Calculated properties

HISS predicts that Sn$_2$Ni$_3$Cu$_2$ (Cm, monoclinic) has a calculated band gap of 0.00 eV.
DFT-r2SCAN gives Ga$_4$Pd$_2$RhCa (R-3m, rhombohedral) a ΔE$_f$ of -0.63 eV atom⁻¹.
r2SCAN + spin-orbit coupling predicts that Y2O2(CO3) (Cmcm) has a valence-band spin-splitting energy of 0.00 meV, a valence-band spin-splitting strength α$_v$ of 0.00 eV Å, a conduction-band spin splitting of 0.00 meV and a conduction band spin splitting parameter α$_c$ of 0.00 eV Å.
DFT-r2SCAN predicts that PtV$_{11}$ (Immm, orthorhombic) has an incompressibility of 208 GPa.
r2SCAN+rVV10 with HSE06 band edges gives Cmcm HfGe2(010) on P21/c Sr2B2O5(001) (remark: this method failed a lab check: a barrier's change between two metals on one substrate) an n-type SBH of 1.14 eV and a p-type SBH of 5.03 eV.
DFT-r2SCAN gives IrPaNa$_2$O$_6$ (C2/m, monoclinic) a ΔE$_f$ of -2.21 eV atom⁻¹.
DFT-r2SCAN gives the (110) surface of Heusler Co2NbAl (Fm-3m) (ending in Co2NbAl over Co2NbAl) a surface energy per unit area of 2.64 J m-2.
DFT-r2SCAN gives AlZn$_3$Ta$_2$ (P6$_3$/mmc, hexagonal) a N(E$_F$) including spin-orbit coupling of 0.41 per eV per atom and an atomisation energy per atom including spin-orbit effects of 4.10 eV atom⁻¹.